Calculated properties

AlBN2 (No. 26) / r²SCAN / atomic volume: 9.6 Å³/atom
FePtAuCu (I-4m2) / PBEsol / atomic volume: 13.8 Å³/atom
Si6CSn3Ge2 (No. 5) / SevenNet-0 (machine-learned potential) / atomic volume: 21.7 Å³/atom
MgPd5As2 (No. 12) / r²SCAN / atomic volume: 15.7 Å³/atom
ScNiGa5 (No. 123) / HSE06 / atomic volume: 16.1 Å³/atom
HfTa3SiC2 (No. 63) / r²SCAN / atomic volume: 13.9 Å³/atom
Mo3TcO12 (P1) / r²SCAN+U / atomic volume: 13.4 Å³/atom
Fe5Si (No. 65) / PBEsol (remark: doubtful: it relaxed to a cell whose proportions differ from the given one's by over 8%) / atomic volume: 10.6 Å³/atom